First-principles data

Q: What does r2SCAN give for CsRb2AgF5 (Immm)?
A: The minimum Ag–F interatomic distance is 2.19 Å, the minimum Rb–F interatomic distance is 2.75 Å and the minimum Cs–F interatomic distance is 3.22 Å.

Q: What does r2SCAN give for tetragonal Pd4 Si1 Sr4 (P42/n)?
A: The minimum Pd–Si interatomic distance is 2.33 Å and the minimum Sr–Pd interatomic distance is 3.11 Å.